Simulation summary

tetragonal AlInP2(100) [zincblende (110)] on a tetragonal ZnSnP2(110) substrate by hybrid DFT (HSE06) (remark: not checked against measurements) → valence band offset ΔE_v (positive if lower in ZnSnP2) -0.28 eV, conduction band offset ΔE_c (positive if lower in ZnSnP2) 0.19 eV
cubic KMgF3(110) on an orthorhombic GdScO3(100) substrate by r2SCAN+rVV10 with HSE06 band edges (remark: 4f levels left out) → valence band offset ΔE_v (positive if lower in GdScO3) -3.32 eV, conduction band offset ΔE_c (positive if lower in GdScO3) 0.199 eV
α-CaF2(111) on an orthorhombic YF3(101) substrate by r2SCAN+rVV10 with HSE06 band edges → valence band offset ΔE_v (positive if lower in YF3) 0.739 eV, conduction band offset ΔE_c (positive if lower in YF3) -0.0821 eV
P-3m1 CaMg2As2(0001) on R-3 MnTiO3(0001) by r2SCAN+rVV10 with HSE06 band edges → valence band offset ΔE_v (positive if lower in MnTiO3) 2.04 eV, conduction band offset ΔE_c (positive if lower in MnTiO3) 0.53 eV
α-CaF2(111) on a tetragonal PbTiO3(100) substrate, coincidence cell 2 by r2SCAN+rVV10 with HSE06 band edges → valence band offset ΔE_v (positive if lower in PbTiO3) -3.67 eV, conduction band offset ΔE_c (positive if lower in PbTiO3) 2.96 eV
Cmcm KCuO2(010) on Pmc21 AlInN2(010) [wurtzite (10-10)] by r2SCAN+rVV10 with HSE06 band edges → valence band offset ΔE_v (positive if lower in AlInN2) 0.17 eV, conduction band offset ΔE_c (positive if lower in AlInN2) 0.60 eV
cubic CrN(100) on a SiC(110) (F-43m) substrate by r2SCAN+rVV10 with HSE06 band edges → valence band offset ΔE_v (positive if lower in SiC) -0.118 eV, conduction band offset ΔE_c (positive if lower in SiC) -0.723 eV
orthorhombic InGaN2(010) [wurtzite (10-10)] on a monoclinic Nb2O5(100) substrate by r2SCAN+rVV10 with HSE06 band edges → valence band offset ΔE_v (positive if lower in Nb2O5) 1.75 eV, conduction band offset ΔE_c (positive if lower in Nb2O5) -0.76 eV
orthorhombic SiS2(010) on a tetragonal Cu2HgSiTe4(001) substrate by r2SCAN+rVV10 with HSE06 band edges → valence band offset ΔE_v (positive if lower in Cu2HgSiTe4) -2.53 eV, conduction band offset ΔE_c (positive if lower in Cu2HgSiTe4) 0.65 eV
rhombohedral Te4O9(0001) on a cubic InSb(111)A substrate by r2SCAN+rVV10 with HSE06 band edges → valence band offset ΔE_v (positive if lower in InSb) -3.09 eV, conduction band offset ΔE_c (positive if lower in InSb) 0.44 eV
hexagonal MoSe2(0001) on a rhombohedral GeSb2Te4(0001) substrate by r2SCAN+rVV10 with HSE06 band edges → valence band offset ΔE_v (positive if lower in GeSb2Te4) -0.582 eV, conduction band offset ΔE_c (positive if lower in GeSb2Te4) 0.591 eV
I4/mcm TlInSe2(100) on P63/mmc MnTe(10-10) by r2SCAN+rVV10 with HSE06 band edges → valence band offset ΔE_v (positive if lower in MnTe) -0.65 eV
hexagonal MoS2(0001) on a hexagonal PbI2(0001) [4H polytype] substrate by r2SCAN+rVV10 with HSE06 band edges → valence band offset ΔE_v (positive if lower in PbI2) 1.02 eV
monoclinic ScTaO4(110) on a cubic PbS(110) substrate by r2SCAN+rVV10 with HSE06 band edges → valence band offset ΔE_v (positive if lower in PbS) -3.44 eV
trigonal AlPO4(0001) on a rhombohedral MnTiO3(0001) substrate by r2SCAN+rVV10 with HSE06 band edges → valence band offset ΔE_v (positive if lower in MnTiO3) -1.82 eV, conduction band offset ΔE_c (positive if lower in MnTiO3) 2.67 eV
B3 BeTe(110) on a cubic BaSnO3(100) substrate, coincidence cell 2 by r2SCAN+rVV10 with HSE06 band edges → valence band offset ΔE_v (positive if lower in BaSnO3) 2.69 eV, conduction band offset ΔE_c (positive if lower in BaSnO3) 2.49 eV